Simulation summary

Compound, Symmetry, Functional, Root-mean-square Fermi velocity [10⁵ m/s], Plasma frequency along a [eV], Plasma frequency along b [eV], Plasma frequency along c [eV]
hafnium nitride (HfN), P-6m2, DFT (r2SCAN), 1.85, 0.50, 0.50, 0.90